monoclinic Sr$_3$Ge$_2$N$_2$ in P2$_1$/m, no. 11 / r2SCAN+rVV10 / formation energy -0.85 eV per atom
monoclinic RuAsTe in P2$_1$/c, no. 14 / r2SCAN+rVV10 / formation energy -0.49 eV per atom
trigonal ZnIn$_2$S$_4$ (indium zinc sulfide) in P3m1, no. 156 / r2SCAN+rVV10 / formation energy -0.76 eV per atom
hexagonal K$_5$CuAs$_2$ in P6$_3$/mmc, no. 194 / r2SCAN+rVV10 / formation energy -0.46 eV per atom
trigonal LaCd$_2$Ge$_2$ in P-3m1, no. 164 / PBE+D3(BJ) (remark: doubtful: it includes the strain energy of another functional's geometry) / formation energy -0.36 eV per atom
La2BN4 in C2/m / DFT-r2SCAN / formation energy -1.28 eV per atom
tetragonal Hf$_2$Re in I4/mmm, no. 139 / DFT-PBE / formation energy -0.17 eV per atom
monoclinic BiBO$_3$ (bismuth orthoborate) in Cc, no. 9 / r2SCAN+rVV10 / formation energy -2.03 eV per atom
CaCu5-type YCo$_5$ / DFT-r2SCAN / formation energy -0.07 eV per atom
monoclinic NbTe$_3$ in P2$_1$/m, no. 11 / rev-vdW-DF2 / formation energy -0.31 eV per atom
Na2CuCoF6 in P-1 / DFT-r2SCAN / formation energy -2.43 eV per atom
orthorhombic RbF·H$_2$O in Pnma, no. 62 / r2SCAN+rVV10 / formation energy -1.83 eV per atom
orthorhombic ordered InSb$_{0.2}$As$_{0.8}$ in Imm2, no. 44 / DFT-r2SCAN / formation energy -0.35 eV per atom
Ca2Mn2ScO7 in P1 / r2SCAN+U / formation energy -2.83 eV per atom
tetragonal Ru$_2$RhPt in I4/mmm, no. 139 / SevenNet-l3i5 (machine-learned potential) / formation energy 0.04 eV per atom
orthorhombic LuMnC$_2$ in Pnma, no. 62 / DFT-r2SCAN / formation energy -0.18 eV per atom